At the r²SCAN level, hexagonal Ti3Ru2Sn3 (P-62m, #189) shows a second-order elastic constant C11 of 234 GPa, a second-order elastic constant C12 of 116 GPa, a second-order elastic constant C13 of 81.1 GPa, a second-order elastic constant C33 of 252 GPa and a second-order elastic constant C44 of 65.1 GPa.
At the r²SCAN level, tetragonal ReCo2Pt (I-4m2, #119) shows a mass per unit volume of 16.12 g/cm^3, a cohesive energy per atom of 5.61 eV/atom and a density of states at the Fermi level of 0.682 per eV per atom.
According to r2SCAN with HSE06 band edges, a Li-for-Zn substitution in triclinic K2Zn(H2P2O7)2·2H2O (P-1, #2) has an unpaired electron count at charge +1 of 0.00, an unpaired electron count at charge 0 of 1 and an unpaired electron count at charge -1 of 0.00.
At the r²SCAN level, a (110)-oriented surface of orthorhombic Cr2VO5 (Cmcm, #63) shows a γ_surf of 1.04 J/m^2.